Within r2SCAN meta-GGA, Ca2CuIn3 (Cm) is found to have a mass per unit volume of 5.47 g/cm3, a signed distance to the hull of all other phases (positive above) of 39 meV per atom, a cohesive energy of 3.00 eV/atom and a total DOS at the Fermi energy of 0.42 per eV per atom.
Within r2SCAN meta-GGA, NaMg3Al8 (P3m1) is found to have a mass per unit volume of 2.29 g/cm3, a signed distance to the hull of all other phases (positive above) of 17 meV per atom, a cohesive energy of 2.90 eV/atom and a total DOS at the Fermi energy of 0.43 per eV per atom.